Computed values

* Cu1 Mg1 O12 P4 in #15: r2SCAN+U unit cell volume (72 atoms) 838.8 Å³
* O6 Pb2 Ti1 Zr1 in #107: MACE-MPA-0+D3(BJ) (machine-learned potential) unit cell volume (20 atoms) 274.6 Å³
* Ba1 Mo1 N4 Zr1 in #11: r2SCAN unit cell volume (14 atoms) 236.2 Å³
* Fe4Co3Mn in Pmmm: MEAM (force field) unit cell volume (8 atoms) 93.77 Å³
* K1 Mg1 P1 in #129: HSE06 unit cell volume 149.6 Å³, number of formula units Z 2, volume per atom 24.94 Å³
* Co1 Si4 in #166: r2SCAN unit cell volume (hexagonal axes) 450.0 Å³, number of atoms in the cell 30, volume per atom 15.00 Å³
* O6 Pr1 Sb1 Sr2 in #14: r2SCAN unit cell volume (Z = 2) 299.2 Å³
* B3 F11 Na2 in #1: PBEsol unit cell volume (Z = 1) 214.9 Å³
* Pt2 Si3 in #194: PBEsol unit cell volume (Z = 2) 158.0 Å³
* Au1 Si1 Sr1 in #51: PBEsol unit cell volume 143.3 Å³, number of atoms in the cell 6
* Ce1 Cu1 Ge1 H1 in #164: HSE06 unit cell volume 130.2 Å³, number of atoms in the cell 8
* C1 F2 Y2 in #164: r2SCAN unit cell volume (5 atoms) 73.55 Å³
* Ga4 Mn3 N10 Si3 in #5: r2SCAN unit cell volume (40 atoms) 435.2 Å³
* Heusler TiNi2Ga in Fm-3m: r2SCAN-L unit cell volume 200.5 Å³, number of atoms in the cell 16
* Al2 Ga1 In1 Se1 Te3 in #71: PBEsol unit cell volume 391.5 Å³, number of formula units Z 2, volume per atom 24.47 Å³
* Pt4 Rh1 V1 in #36: r2SCAN unit cell volume (24 atoms) 350.2 Å³